ZrTiNi2Pd2 (Cmmm), 1 + 1 superlattice; r²SCAN; mean separation ⟨d⟩ between palladium and its 10 closest neighbors 2.730 Å
PdPt5Ge3 (No. 38); r²SCAN; mean separation ⟨d⟩ between palladium and its 10 closest neighbors 2.813 Å